Computed values

According to r2SCAN, tetragonal Rh2KAs2 (space group I4/mmm, no. 139) has an interband ε2 (0.5 eV) of 6.3, an interband ε2 (0.75 eV) of 8.6, an interband ε2 (1 eV) of 9.7, an interband ε2 (1.25 eV) of 9.3, an interband ε2 (1.5 eV) of 7.7 and an interband ε2 (2 eV) of 8.6. At the r2SCAN level, La6CoRu2Au (space group R3) shows a field gradient Vzz (Co) of -3.22 ×10²¹ V/m², a field gradient's asymmetry (Co) of 0.00, a quadrupole coupling size (Co) of 32.7 MHz and a highest NQR line (Co) of 7.00 MHz. At the mBJ level, PdPt3S4 (space group Fmmm) shows a hole mass (harmonic mean over directions) of 0.621 m_e. According to PBEsol, hexagonal CuLuO2 (space group P6_3/mmc, no. 194) (remark: doubtful) has a lattice thermal conductivity along the c axis at 300 K of 14.81 W/(m K). At the derived from diffusion Monte Carlo on cohesion (with LDA's fixed nodes) and from the RPA on formation and cohesion (on r²SCAN's orbitals) level, Al2SeS2 (space group I41md) shows a shortfall of the RPA's cohesive energy of 0.20 eV per atom. According to HSE12, rhombohedral AlGa3In3As7 (space group R3m, no. 160) has a calculated smallest direct gap of 0.984 eV. According to r2SCAN, orthorhombic TiAcAsO2 (space group Cmcm, no. 63) has a states at Fermi level with spin-orbit coupling of 0.011 per eV per atom. At the HSE06 with spin–orbit coupling level, tetragonal Bi2Pt4Hf3Sb2 (space group I-42m, no. 121) shows a undoped Seebeck coefficient (a, 600 K) of -187 μV/K, a undoped Seebeck coefficient (a, 900 K) of -143 μV/K, a undoped Seebeck coefficient (c, 600 K) of -54 μV/K and a undoped Seebeck coefficient (c, 900 K) of 26 μV/K. At the r2SCAN level, rhombohedral In3Tl2KF12 (space group R-3m, no. 166) shows a distance to the next valence band of 0.07 eV. According to LDA (VWN), SrMgZnGa2 (space group I-4m2) has a density of states within about 0.2 eV of the Fermi level of 0.404 states/eV per atom. In the lab, La2O2S (P-3m1) shows a density of 5730 kg/m³. According to r2SCAN, hexagonal La2O2S has a density of 5.72 g/cm³, an energy above competing phases of -120 meV/atom and a cohesive energy of 6.76 eV/atom. At the r2SCAN level, scheelite-type CrCaO4 shows an electrons per atom (filled shells, Cr 3d) of 3.9, a band centre from the valence band top (filled shells, Cr 3d) of -3.83 eV, an electrons per atom (filled shells, O 2p) of 4.8 and a band centre from the valence band top (filled shells, O 2p) of -2.21 eV. According to r2SCAN, monoclinic CuEr2B4O10 (space group P2_1/c, no. 14) has a vibrational free energy (50 K) of 102 meV/atom, a vibrational free energy (100 K) of 101 meV/atom, a vibrational free energy (200 K) of 96 meV/atom, a vibrational free energy (298 K) of 86 meV/atom, a vibrational free energy (600 K) of 25 meV/atom and a vibrational free energy (1000 K) of -106 meV/atom. According to r2SCAN, orthorhombic BiPd3P (space group Imma, no. 74) has a mean interband ε2 from 800 to 2500 nm of 25. According to r2SCAN, TlC3H2S (space group P-1) has a nearest neighbours (C–H) of 1.08 Å, a nearest neighbours (C–C) of 1.39 Å, a nearest neighbours (C–S) of 1.76 Å and a nearest neighbours (Tl–S) of 3.01 Å. According to r2SCAN, cubic SnPdGdLi (space group F-43m, no. 216) has an electrons per atom (filled shells, Gd 5d) of 2.4, a band centre from the valence band top (filled shells, Gd 5d) of -2.27 eV, an electrons per atom (filled shells, Gd 4f) of 7.0, a band centre from the valence band top (filled shells, Gd 4f) of -5.40 eV, an electrons per atom (filled shells, Pd 4d) of 9.3 and a band centre from the valence band top (filled shells, Pd 4d) of -3.39 eV.